Simulation summary

We ran DFT (r2SCAN) on GeCrTe₃ [R3̄] and found that its total magnetic moment per formula unit is 3.0 μB.

We ran DFT (r2SCAN) on Ni₄VP₁₆ [C2/c] and found that its total magnetic moment per formula unit is 0.00 μB.

We ran DFT (r2SCAN) on In2AsP [P-4m2] and found that its total magnetic moment per formula unit is 0.00 μB.

When FeRh5Al4 [P4/mmm] is calculated with DFT (r2SCAN), the total magnetic moment per formula unit is 4.33 μB.

When Cr₂LiNaF₈ [Immm] is calculated with HSEsol (remark: another spin order may be lower), the total magnetic moment per formula unit is 6.0 μB.

We ran DFT (r2SCAN) on Be₃Li₄Si₂ [P6̄m2] and found that its total magnetic moment per formula unit is 0.00 μB.

We ran DFT (r2SCAN) on RuMn₃ [Immm] and found that its total magnetic moment per formula unit is 0.00 μB.

We ran DFT-PBEsol on CuCrTe₄ [P2/m] (remark: other calculations of this phase find no net moment) and found that its total magnetic moment per formula unit is 2.52 μB.